Calculations on Ge<sub>40</sub>S<sub>21</sub>Se<sub>18</sub>Te<sub>21</sub> glass with r2SCAN+rVV10 (remark: a learned potential made the glass; this method failed its lab check; its conductivities tend to be low) yield a 600 K thermal conductivity by the Allen-Feldman (AF) method of 0.175 W/(m K).
Calculations on amorphous Nb62La38 oxide with r2SCAN+rVV10 (remark: a learned potential made the glass; this method failed its lab check; its conductivities tend to be low) yield a 600 K thermal conductivity by the Allen-Feldman (AF) method of 0.817 W/(m K).